Computed values

rhombohedral CaMgAu<sub>4</sub>Zn<sub>2</sub> (space group R-3m, no. 166) was studied in DFT-r2SCAN, where its calculated VBM–CBM gap equals 0.0 eV.

Within DFT-r2SCAN, tetragonal NiAu<sub>6</sub>Zn (space group P4/mmm, no. 123) is found to have an interband imaginary permittivity ε″ at 3 eV of 8.7 and an interband imaginary permittivity ε″ at 5 eV of 5.1.

CsInO (space group Cmce) was studied in DFT-HSE06, where its calculated VBM–CBM gap equals 0.0 eV.

orthorhombic Tm<sub>2</sub>ZrO<sub>5</sub> (space group Cmcm, no. 63) was studied in r2SCAN0, where its ε<sub>∞</sub> equals 3.31, its minimum optical phonon frequency at q = 0 equals 88 cm-1 and its highest phonon frequency at Γ with the non-analytical term correction equals 803 cm-1.

Within DFT-HSE06, tetragonal Mg<sub>6</sub>ZnO<sub>7</sub> (space group I4/mmm, no. 139) ((110)-plane biaxial strain: +0.8%) is found to have a calculated minimum direct band gap of 5.441 eV.

tetragonal La<sub>2</sub>Fe<sub>2</sub>O<sub>3</sub>S<sub>2</sub> (space group I4/mmm, no. 139) was studied in DFT-r2SCAN, where its single-axis rms displacement u<sub>rms</sub> (La, 0 K) equals 0.033 Å, its single-axis rms displacement u<sub>rms</sub> (Fe, 0 K) equals 0.049 Å, its single-axis rms displacement u<sub>rms</sub> (O, 0 K) equals 0.060 Å and its single-axis rms displacement u<sub>rms</sub> (S, 0 K) equals 0.054 Å.

F-43m AlAs(110) with a P-4m2 InGaP<sub>2</sub>(112) [zincblende (110)] overlayer was studied in r2SCAN+rVV10, where its ideal work of separation equals 1.94 J m⁻², its shortest interfacial contact distance equals 2.36 Å and its interface dipole energy equals 0.03 eV.

tetragonal La<sub>2</sub>Co<sub>3</sub>RhAs<sub>4</sub> (space group P-4m2, no. 115) was studied in DFT-r2SCAN, where its volume dependence of the magnetic moment, ∂ln m/∂ln V equals 1.60 and its incompressibility K equals 130 GPa.

tetragonal AgMg<sub>2</sub>AlSe<sub>4</sub> (space group I-42m, no. 121) was studied in PET-OMAD-S (machine-learned potential) (remark: without LO-TO splitting), where its highest-frequency Γ mode without LO–TO splitting equals 344 cm-1.

CoSi (space group P21/c) was studied in DFT-r2SCAN, where its bare plasma frequency ω<sub>pl</sub> equals 1.15 eV, its v<sub>F</sub>,rms equals 2.37 ×10⁵ m/s, its bulk resistivity × electron mean free path equals 101 ×10⁻¹⁶ Ω m², its lowest plasma frequency ω<sub>p</sub> equals 1.01 eV, its maximum plasma frequency equals 1.33 eV and its ρλ product along the best axis equals 69.1 ×10⁻¹⁶ Ω m².

trigonal TiPt<sub>2</sub>S<sub>3</sub>Se<sub>3</sub> (space group P3m1, no. 156) ((0001)-plane biaxial strain: -3%) was studied in r2SCAN+D3(BJ), where its lowest Γ-point phonon frequency excluding acoustic modes (imaginary reported as negative) equals 17.61 cm-1.

Ca2LaRuO6 (space group Pc) (at 600 K) was studied in DFT-r2SCAN, where its third-order anharmonic force in classically sampled thermal configurations as a percent of the harmonic force equals 22, its 4ph percentage of the scattering rate of heat-carrying modes equals 22 and its coherences' conductivity κ<sub>C</sub> as a percentage of total lattice thermal conductivity equals 47.

Within DFT-r2SCAN, orthorhombic HfZnGaAl (space group Pmmm, no. 47) is found to have an electric field gradient (EFG) V<sub>zz</sub> at hafnium nuclei of 2.40 ×10²¹ V/m², a (V<sub>xx</sub> − V<sub>yy</sub>)/V<sub>zz</sub> at the Hf site of 0.19, a Hf NQCC (absolute value) of 196 MHz, a highest zero-field quadrupole resonance frequency of the Hf nuclei of 41.8 MHz, an electric field gradient (EFG) V<sub>zz</sub> at zinc nuclei of 4.95 ×10²¹ V/m² and a (V<sub>xx</sub> − V<sub>yy</sub>)/V<sub>zz</sub> at the Zn site of 0.45.

Within DFT-r2SCAN, La3RuPd2 (space group P4/mmm) is found to have a bulk resistivity times mean free path along the axis where the product is largest of 19.8 ×10⁻¹⁶ Ω m².

tetragonal AuAlTe<sub>2</sub> (space group I-42d, no. 122) was studied in revM06, where its calculated minimum direct band gap equals 2.712 eV.

Within MS-PBEl, a neutral selenium-site vacancy (V<sub>Se</sub>) (site 5 of 6) in a sheet of TiSnSSe<sub>3</sub> (36-atom host supercell, chemical potentials taken from the elemental phases) (remark: doubtful: it includes the strain energy of another functional's geometry) is found to have a formation energy of 0.4 eV.

Within DFT-r2SCAN, rhombohedral Ba<sub>2</sub>MnIr<sub>3</sub>O<sub>12</sub> (11-20) (space group R-3m, no. 166) (terminated by half a plane of O, with half a plane of Ir, half a plane of O and Ba<sub>2</sub>MnIrO<sub>4</sub> beneath) is found to have a surface energy γ of 1.2 J m⁻².

Within DFT-r2SCAN, triclinic Ag<sub>2</sub>HgNpO<sub>6</sub> (space group P-1, no. 2) is found to have an energy above the convex hull of 58 meV per atom, an energy of cohesion of 4.04 eV atom⁻¹, a density ρ of 7.93 g cm⁻³ and an E<sub>form</sub> (SOC) of -1.317 eV atom⁻¹.

Within DFT-r2SCAN, V3B2 (space group P4/mbm) (at 600 K) is found to have an upper cut-off frequency enclosing 50% of the integrated spectral thermal conductivity κ(ω) of 159 cm-1 and an upper cut-off frequency enclosing 90% of the integrated spectral thermal conductivity κ(ω) of 257 cm-1.

Within DFT-r2SCAN, Pd5CuZn4 (space group P4/mmm) is found to have an average QTAIM atomic volume of Pd of 16.4 Å3, an average QTAIM atomic volume of Cu of 11.2 Å3 and an average QTAIM atomic volume of Zn of 11.0 Å3.

cubic CsRbTlAsTe<sub>3</sub> (space group P2<sub>1</sub>3, no. 198) (temperature: 300) was studied in Boltzmann equation in r2SCAN+rVV10, where its lattice thermal conductivity (κ<sub>xx</sub> + κ<sub>yy</sub> + κ<sub>zz</sub>)/3 at 300 K (r2SCAN, BTE) equals 0.22 W/mK, its lowest directional κ<sub>L</sub> at 300 K (r2SCAN, phonon BTE) equals 0.22 W/mK, its κ<sub>L</sub> anisotropy (max/min) at 300 K from the r²SCAN phonon BTE equals 1.00, its mean fractional phonon linewidth ⟨Γ/ω⟩ at T = 300 K from vdW-corrected r²SCAN equals 6.2 % and its coherence fraction κ<sub>C</sub>/(κ<sub>P</sub> + κ<sub>C</sub>) at 300 K in vdW-corrected r2SCAN equals 52 %.

Within DFT-PBEsol, orthorhombic Na<sub>2</sub>PdS<sub>2</sub> (space group Cmc2<sub>1</sub>, no. 36) is found to have an electron effective mass m* of 0.65 mₑ.

monoclinic RbGdCl<sub>4</sub> (space group P2/c, no. 13) was studied in r2SCAN+rVV10 shifted to the HSE06 gap, where its RI (long-wavelength limit) equals 1.62, its ε<sub>∞</sub> equals 2.63, its optical constant n at 589 nm equals 1.64, its long-wavelength refractive-index anisotropy equals 0.037, its birefringence (λ = 589 nm) equals 0.040 and its Abbe's number equals 55.

Within PBEsol+DMFT at 600 K with a fixed double counting, cubic ordered FeGa<sub>0.25</sub>Al<sub>0.75</sub> (space group Im-3m, no. 229) (double counting: fixed, bands: pbesol, kelvin: 600) is found to have a magnetic-ion share of the DMFT DOS at the gap edge where that share is smaller (0 if gapless or if a wide band sets the gap) of 0.00 %.

tetragonal EuAmV<sub>2</sub>O<sub>8</sub> (space group I-4m2, no. 119) was studied in DFT-r2SCAN, where its bulk resistivity times mean free path along the axis where the product is largest equals 314 ×10⁻¹⁶ Ω m² and its spin polarization of the current equals 100 %.

Within r2SCAN+rVV10 with HSE06 band edges, the R-3m RbErS<sub>2</sub>(0001)/Cmcm Ta<sub>3</sub>N<sub>5</sub>(001) interface (remark: 4f levels left out) is found to have a valence band offset of RbErS<sub>2</sub> with respect to Ta<sub>3</sub>N<sub>5</sub> of 1.89 eV and a conduction band offset of RbErS<sub>2</sub> with respect to Ta<sub>3</sub>N<sub>5</sub> of 2.82 eV.

rhombohedral Ba<sub>3</sub>Mn<sub>2</sub>PtO<sub>9</sub> (10-14) (space group R-3m, no. 166) (terminated by half a plane of Mn<sub>2</sub>O<sub>2</sub>, with 2 O beneath, from the bulk band edges) was studied in DFT-HSE06, where its surface electron affinity χ equals 3.5 eV.

cubic Cs<sub>2</sub>CaPuBr<sub>6</sub> (space group Fm-3m, no. 225) was studied in r2SCAN+rVV10, where its E<sub>f</sub> equals -2.1 eV atom⁻¹.

rhombohedral Na<sub>3</sub>CdF<sub>6</sub> (space group R3, no. 146) was studied in BEEF-vdW, where its E<sub>f</sub> equals -2.4 eV atom⁻¹.

monoclinic Y<sub>2</sub>O<sub>2</sub>(CO<sub>3</sub>) (space group C2/c, no. 15) was studied in r2SCAN + SOC, where its hole-band spin splitting equals 0.00 meV, its k-linear spin-splitting coefficient of the valence band equals 0.00 eV Å, its SOC-induced conduction-band spin splitting equals 0.00 meV and its k-linear conduction-band spin-splitting coefficient equals 0.00 eV Å.

monoclinic SrTh<sub>2</sub>Te<sub>5</sub> (space group P2<sub>1</sub>/c, no. 14) was studied in r2SCAN+rVV10, where its net spin moment equals 0.0 Bohr magnetons per atom.

triclinic C<sub>14</sub>H<sub>12</sub>Br<sub>2</sub>N<sub>8</sub>O<sub>4</sub>Pd (space group P-1, no. 2) was studied in r2SCAN+rVV10, where its energy above the convex hull equals 190 meV per atom, its energy of cohesion equals 4.98 eV atom⁻¹ and its density ρ equals 2.33 g cm⁻³.